DFT results

Crystal & Space group & Case & Functional & Remark & Result \\
\hline
LuFrS2 & #194 & Hf atom occupying a Lu lattice site (HfLu), substitution level 1/8 & r²SCAN & - & computed widest gap near the Fermi level 2.039 eV; computed gap between filled and empty levels 0.000 eV \\
Ti3Sr2BaO9 & #164 & - & HSE & - & computed widest gap near the Fermi level 3.267 eV; computed gap between filled and empty levels 3.267 eV \\
AgYCa2Se4 & #10 & Br atom occupying a Se lattice site (BrSe) (next to 2 Ag, 3 Ca and 1 Y), substitution level 1/16 & r²SCAN & doubtful: the moment doesn't fit the electron count, so bands are partly filled on this k-mesh & computed widest gap near the Fermi level 1.274 eV; computed gap between filled and empty levels 0.000 eV \\
SnPb3O6 & #148 & In atom occupying a Pb lattice site (InPb) (site 1 of 2), with 16.7% indium & B1WC & - & computed widest gap near the Fermi level 1.240 eV; net spin moment of the cell 1 μB; largest spin moment on one atom 0.115 μB \\
WSrO4 & #15 & K atom occupying a Sr lattice site (KSr), substitution level 1/4 & MS-B86bl & - & computed widest gap near the Fermi level 4.680 eV; computed gap between filled and empty levels 0.000 eV \\
LuYLa2O6 & #14 & Ti atom occupying a Lu lattice site (TiLu), substitution level 1/4 & HSE & - & computed widest gap near the Fermi level 2.870 eV; computed gap between filled and empty levels 2.725 eV; net spin moment of the cell 1 μB; largest spin moment on one atom 0.753 μB \\
HPbSeBr & #12 & I atom occupying a Br lattice site (IBr), substitution level 1/6 & HSE & - & computed widest gap near the Fermi level 2.370 eV; computed gap between filled and empty levels 2.370 eV \\
Mo2STe3 & - & Se substituting for Te (site 2 of 3) in a sheet, 1 in 18 & HSE12 & - & computed widest gap near the Fermi level 1.722 eV; computed gap between filled and empty levels 1.722 eV \\